DFT results

Within LDA, VOF [Pnma] is found to have a total spin moment of 2.00 μB/formula unit.

PdF4 [Cmce] was studied in r2SCAN+rVV10, where its total spin moment equals 0.00 μB/formula unit.

Within r²SCAN, Fe5BSi2 [I4/mcm] (remark: other calculations of this phase find no net moment) is found to have a total spin moment of 10.39 μB/formula unit.

AcIrF7 [P21] was studied in r²SCAN, where its total spin moment equals 1.00 μB/formula unit.

Within r²SCAN, Au2Ti8N9 [P-3m1] is found to have a total spin moment of 0.00 μB/formula unit.

Within r²SCAN, Tb2Sc2SnSiO [C2/m] (remark: 4f moments left out; the magnetic order is undecided) is found to have a total spin moment of 1.51 μB/formula unit.

Within r²SCAN, Ba2Ag2O3 [C2/m] is found to have a total spin moment of 0.00 μB/formula unit.

CrNbF6 [P-1] was studied in r2SCAN+rVV10, where its total spin moment equals 5.00 μB/formula unit.

ScCo2B2 [I4/mmm] was studied in r²SCAN, where its total spin moment equals 0.00 μB/formula unit.

Within r2SCAN+rVV10, SrCu4P2 [P42/mnm] is found to have a total spin moment of 0.00 μB/formula unit.

Y5Co2Pt [I4/mcm] was studied in r²SCAN, where its total spin moment equals 0.00 μB/formula unit.

CaSc2Se4 [Pnma] was studied in r2SCAN+rVV10, where its total spin moment equals 0.00 μB/formula unit.

Within HSE06, Mg11Al6Ti6O32 [R-3m] is found to have a total spin moment of 0.00 μB/formula unit.

Within r²SCAN, SrIrRhO6 [P312] (remark: other calculations of this phase find no net moment) is found to have a total spin moment of 2.01 μB/formula unit.

Within mBJ, α-BiFeO3 is found to have a total spin moment of 0.00 μB/formula unit.

Within PBE, EuCrO3 [Pm-3m] is found to have a total spin moment of 6.41 μB/formula unit.

Within LDA, orthorhombic TmFeO3 (remark: 4f moments left out) is found to have a total spin moment of 1.0 μB/formula unit.

Within r²SCAN, Pd5Al2 [Ibam] is found to have a total spin moment of 0.00 μB/formula unit.

Within r²SCAN, NbCrP [Pnma] is found to have a total spin moment of 1.85 μB/formula unit.

Within r²SCAN, Zr3Fe2Rh [P4/mmm] is found to have a total spin moment of 1.54 μB/formula unit.

Within r²SCAN, Zr2Ti2CrN5 [I4mm] (remark: not the ground state) is found to have a total spin moment of 2.67 μB/formula unit.

TiMn3O6 [R3] was studied in LDA (remark: other calculations of this phase find no net moment), where its total spin moment equals 3.00 μB/formula unit.

Sc7W12TcO48 [P1] was studied in r²SCAN (remark: the magnetic order is undecided), where its total spin moment equals 2.00 μB/formula unit.

CaLa2Al2O7 [I4/mmm] was studied in HSE06, where its total spin moment equals 0.00 μB/formula unit.